compound, symmetry, functional, result
orthorhombic zinc germanium nitride, Pna2_1, r2SCAN+rVV10, unit-cell volume 180.3 Å³; number of atoms in the cell 16
Sn3HfS3Se5, P3m1, rev-vdW-DF2, unit-cell volume (Z = 1) 297.6 Å³
B11 TiAg, P4/nmm, MS2, unit-cell volume (4 atoms) 67.40 Å³; volume per atom 16.85 Å³
La2Ge2Se, R-3m, r2SCAN+SOC, unit-cell volume (hexagonal axes) 391.1 Å³; number of formula units Z 3
MgYRh2Si2, P-3m1, LDA, unit-cell volume (6 atoms) 96.53 Å³
Pt2PdTe6, P-31m, HSE06+D3(BJ), unit-cell volume (9 atoms) 207.1 Å³
PtSiSe2TeS, Cm, PBE+D3(BJ), unit-cell volume 251.9 Å³; number of formula units Z 2
TlCuThTe3, Cmcm, r2SCAN+rVV10, unit-cell volume (Z = 4) 762.5 Å³
FeCo2Al, Fm-3m, PBEsol, unit-cell volume 177.8 Å³; number of formula units Z 4; volume per atom 11.11 Å³
Ta2ReB2, P4/mbm, r2SCAN, unit-cell volume (Z = 2) 119.0 Å³
NbGeCSi, P3m1, PET-OMAD-S (machine-learned potential), unit-cell volume (Z = 1) 64.49 Å³
Mn5Pt2Pd3, P2/m, PBE, unit-cell volume (10 atoms) 151.6 Å³
silver diphosphide (AgP2), P2_1/c, HSE06, unit-cell volume 228.4 Å³; number of formula units Z 4; volume per atom 19.03 Å³
Ca3GeN3, R-3, r2SCAN, "unit-cell volume (hexagonal axes, Z = 6) 681.3 Å³"
Ba12Mg2ZrAs8Te4, P2, r2SCAN+rVV10, unit-cell volume 976.6 Å³; number of formula units Z 1; volume per atom 36.17 Å³
Sr2Pd4PtGe3, P-4m2, r2SCAN, unit-cell volume 197.8 Å³; number of formula units Z 1
Sc3Pd, Immm, BEEF-vdW, unit-cell volume (Z = 2) 169.9 Å³
Hf5CP4, I4/m, PET-OMat-S (machine-learned potential), unit-cell volume 338.9 Å³; number of atoms in the cell 20; volume per atom 16.95 Å³
Ti2Mn2RuIrSi2, P-4m2, r2SCAN, unit-cell volume (8 atoms) 101.2 Å³
U2PdSb4, P-4m2, r2SCAN+rVV10, unit-cell volume (7 atoms) 180.4 Å³
LaInSeTe, R3m, r2SCAN, "unit-cell volume (hexagonal axes, Z = 3) 417.9 Å³"
LaLu3S4TeSe, P1, r2SCAN+D4+SOC, unit-cell volume (Z = 1) 284.9 Å³; volume per atom 28.49 Å³
Ta5Nb3Mn4In4, I4mm, PBEsol, unit-cell volume 530.9 Å³; number of formula units Z 2
Sr2Ca3Ga5Si5, P-6m2, r2SCAN, unit-cell volume 336.3 Å³; number of atoms in the cell 15; volume per atom 22.42 Å³